Calculated properties

- LuOSe (C2/m): DFT-r2SCAN modulus of elasticity in shear 53 GPa, E 136 GPa
- Ba2NdCu3O6 (P4/mmm): DFT-r2SCAN modulus of elasticity in shear 46.1 GPa, E 120 GPa, Poisson's ratio (μ) 0.31, mass density 6.49 g cm⁻³, bulk modulus 97.7 GPa, universal anisotropy index A^U 1.3
- Ni3In2S2 (R-3m): DFT-r2SCAN modulus of elasticity in shear 40.6 GPa, E 105 GPa, Poisson's ratio (μ) 0.30, mass density 6.94 g cm⁻³, bulk modulus 86.6 GPa, universal anisotropy index A^U 0.45
- HoNi2B2 (C2/c): DFT-r2SCAN modulus of elasticity in shear 74.4 GPa, E 196 GPa, Poisson's ratio (μ) 0.32, mass density 8.52 g cm⁻³, bulk modulus 175 GPa, universal anisotropy index A^U 0.89